DFT results

[r2SCAN] La8Ir5Cu (I-4): average QTAIM atomic volume of La = 22.9 Å3, average QTAIM atomic volume of Ir = 31.7 Å3, average QTAIM atomic volume of Cu = 26.7 Å3
[r2SCAN] K4RuO4 (I4/m): average QTAIM atomic volume of K = 19.5 Å3, average QTAIM atomic volume of Ru = 20.2 Å3, average QTAIM atomic volume of O = 16.2 Å3
[r2SCAN] ordered Cs1.5Rb0.5ZnGe (Pm): average QTAIM atomic volume of Cs = 41.2 Å3, average QTAIM atomic volume of Rb = 32.3 Å3, average QTAIM atomic volume of Zn = 28.0 Å3, average QTAIM atomic volume of Ge = 45.0 Å3
[r2SCAN] SrLaAuGe (F-43m): average QTAIM atomic volume of Sr = 18.8 Å3, average QTAIM atomic volume of La = 23.9 Å3, average QTAIM atomic volume of Au = 32.3 Å3, average QTAIM atomic volume of Ge = 34.0 Å3
[r2SCAN] Ag5PTe2S4 (Amm2): average QTAIM atomic volume of Ag = 20.9 Å3, average QTAIM atomic volume of P = 11.0 Å3, average QTAIM atomic volume of Te = 32.7 Å3, average QTAIM atomic volume of S = 24.1 Å3
[r2SCAN] CsRb2GdF6 (C2/m): average QTAIM atomic volume of Cs = 37.0 Å3, average QTAIM atomic volume of Rb = 28.5 Å3, average QTAIM atomic volume of Gd = 14.8 Å3, average QTAIM atomic volume of F = 19.2 Å3
[r2SCAN] Y2Pd4GaSi3 (P-4m2): average QTAIM atomic volume of Y = 15.4 Å3, average QTAIM atomic volume of Pd = 20.5 Å3, average QTAIM atomic volume of Ga = 14.5 Å3, average QTAIM atomic volume of Si = 15.4 Å3
[r2SCAN+rVV10] PrAs (P4/mmm): average QTAIM atomic volume of Pr = 21.1 Å3, average QTAIM atomic volume of As = 28.3 Å3
[r2SCAN+rVV10] C15H13Cl2CoN5S (P-1): average QTAIM atomic volume of Co = 12.0 Å3, average QTAIM atomic volume of C = 10.8 Å3, average QTAIM atomic volume of N = 13.0 Å3, average QTAIM atomic volume of H = 6.3 Å3, average QTAIM atomic volume of S = 28.1 Å3, average QTAIM atomic volume of Cl = 33.7 Å3
[r2SCAN] Ti6RhBi2 (P-62m): average QTAIM atomic volume of Ti = 13.4 Å3, average QTAIM atomic volume of Rh = 26.8 Å3, average QTAIM atomic volume of Bi = 31.5 Å3
[r2SCAN+U] Cu9Ti2O6(B2O5)2(BO3)2 (P-1): average QTAIM atomic volume of Cu = 11.1 Å3, average QTAIM atomic volume of Ti = 6.9 Å3, average QTAIM atomic volume of B = 1.6 Å3, average QTAIM atomic volume of O = 13.8 Å3
[r2SCAN] Ni6PtSb (Fm-3m): average QTAIM atomic volume of Ni = 10.9 Å3, average QTAIM atomic volume of Pt = 17.0 Å3, average QTAIM atomic volume of Sb = 16.0 Å3
[r2SCAN] Y6Co2Pt (Immm): average QTAIM atomic volume of Y = 20.5 Å3, average QTAIM atomic volume of Co = 26.3 Å3, average QTAIM atomic volume of Pt = 40.6 Å3
[r2SCAN] Li7CuSi2 (Pnma): average QTAIM atomic volume of Li = 3.9 Å3, average QTAIM atomic volume of Cu = 28.4 Å3, average QTAIM atomic volume of Si = 47.1 Å3
[r2SCAN] Ag2ZnGa (P4/mmm): average QTAIM atomic volume of Ag = 18.0 Å3, average QTAIM atomic volume of Zn = 13.2 Å3, average QTAIM atomic volume of Ga = 15.7 Å3